First-principles data

Within DFT (r2SCAN), the 119Sn Mössbauer spectrum of Nd3Ni2Sn7 [Cmmm] is found to have a mean IS (vs. CaSnO3 or SnO2) of 2.05 mm/s.
Within DFT (r2SCAN), BiZr3O(150) [#63] (remark: perhaps lowered by a distortion) is found to have a surface energy γ of 0.9 J/m2.
CsSbP2O8(0001) [#147] (outermost layer a half layer of Cs, subsurface O) was studied in DFT (r2SCAN), where its surface energy γ equals 0.3 J/m2.
MnCr2TiO6 [R3] was studied in r2SCAN+U and HSE06 (remark: signs depend on the cell's orientation), where its piezoelectric coefficient d11 equals -1.5 pC/N, its piezoelectric coefficient d14 equals 1.7 pC/N, its piezoelectric coefficient d15 equals -6.9 pC/N, its piezoelectric coefficient d22 equals -1.8 pC/N, its piezoelectric coefficient d31 equals -1.4 pC/N and its piezoelectric coefficient d33 equals 2.1 pC/N.
Within DFT (PBEsol), CdAs2 [#98] is found to have a ΔEf of 0.0 eV atom⁻¹. Measurements on it find a formation enthalpy of -17.6 kJ/mol (298.15 K).
AlAg2SbTe4 [#82] was studied in r2SCAN+rVV10, where its electron effective mass mn* (density of states) equals 2.0 m0, its effective density of states in the conduction band at room temperature equals 6.9e+19 cm⁻³, its energy separation to the next conduction band equals 0.00 eV, its effective mass (holes) equals 0.52 m0, its density of states effective mass of holes equals 1.3 m0 and its VB effective density of states at room temperature equals 3.6e+19 cm⁻³.
VCr2AlO6 [#146] (calculated at 600 K) was studied in r2SCAN+U, where its median phonon MFP for thermal transport equals 26 nm, its median heat-carrier speed equals 4.8 km s⁻¹ and its median τph (heat carriers) equals 4.6 ps.
NiGeSb [#61] was studied in r2SCAN+rVV10, from the optical spectrum, where its free-carrier plasma energy equals 2.18 eV.
Within r2SCAN+rVV10, PdNiBa2 [#160] is found to have an abs. cross section per particle volume (small sphere in water, 400–700 nm) of 22 μm²/μm³ and an abs. cross section per particle volume (small sphere in water, 700–1350 nm) of 9.1 μm²/μm³.
C on O's site in anatase TiO2 [I41/amd] was studied in hybrid DFT (HSE06) (remark: further charges may be stable), where its (+4/−2) thermodynamic transition level above the valence band edge equals 3.23 eV and its (+4/−2) thermodynamic transition level below the conduction band edge equals 0.43 eV.
Within r2SCAN+rVV10, Sr2LaFeRu2O9 [P-3m1] (remark: doubtful: it includes the strain energy of another functional's geometry) is found to have a ΔEf of -2.4 eV atom⁻¹.
Within r2SCAN+rVV10 with dielectric-dependent hybrid r2SCAN band edges, F-43m silver iodide (110) deposited on F-43m cadmium telluride (110) (remark: not checked against measurements) is found to have a valence band offset ΔEv (positive if lower in CdTe) of -0.57 eV and a conduction band offset ΔEc (positive if lower in CdTe) of 0.78 eV.
Mn2GeSe4 [Cmmm] was studied in HISS (remark: not the ground state), where its net spin moment equals 0.0 Bohr magnetons per atom.
NpLa2Tl3Te6 [#12] was studied in r2SCAN+rVV10, where its ΔE to next VB (same spin) equals 0.21 eV.
HfTiGe2O8 [Pm] was studied in hybrid DFT (HSE06), where its lattice constant a equals 4.542 angstrom, its unit-cell parameter b equals 2.986 angstrom and its unit-cell parameter c equals 9.141 angstrom.
Within r2SCAN with HSE06 band edges, O_{i} in ZnCa2O3 [#36] (at the allowed chemical potentials that minimize its formation energy) is found to have a formation energy at the VBM for charge state +1 of 1.46 eV, a formation energy at the VBM for charge state 0 of 2.22 eV, a formation energy at the VBM for charge state -1 of 3.83 eV and a formation energy at the VBM for charge state -2 of 6.20 eV.